Compound	Symmetry	Method	Result
Li2AgBiF6	#146	r2SCAN	electron mass (in the ab plane) 1.1 m_e; electron mass (along c) 0.59 m_e
Na2PuSe2S	#12	r2SCAN	electron mass (at 17° from a) 4.7 m_e; electron mass (along b) 22 m_e; electron mass (at 17° from the normal to the ab plane) 24 m_e